First-principles data

We ran spin-polarised G₀W₀@r2SCAN (with PBE+U's spin-orbit coupling added) on tetragonal spinel ferrous chromite (start: r²SCAN) and found that its spin–orbit-corrected G₀W₀(r²SCAN) bandgap is 1.53 eV, its splitting between majority- and minority-spin CBMs in r²SCAN-based G0W0 with spin-orbit interaction is 0.04 eV and its r2SCAN+G0W0+SOC separation between the conduction band edge and the lowest unoccupied d state is 0.00 eV.